Calculations on HfNb$_{2}$S$_{2}$Ta [P4mm] with MS2 yield a shear modulus μ of 54 GPa and a modulus of elasticity in tension of 133 GPa.
With r²SCAN + spin-orbit coupling, we obtain for valence-band holes in rhombohedral strontium hexafluorogermanate [R$\bar{3}$, rhombohedral] (remark: The holes are so heavy that they may hop rather than move in bands, which the calculation assumes) a thermopower at 600 K for a doping level of 1e+18 cm⁻³ of 901 uV/K, a thermopower at 600 K for a doping level of 1e+19 cm⁻³ of 703 uV/K, a thermopower at 600 K for a doping level of 1e+20 cm⁻³ of 504 uV/K and a thermopower at 600 K for a doping level of 1e+21 cm⁻³ of 306 uV/K.